Simulation summary

DFT (r2SCAN) gives Ca<sub>2</sub>AlGeP (#11) a centre of gravity of the occupied P 3p states with respect to the top of the valence band of -2.24 eV.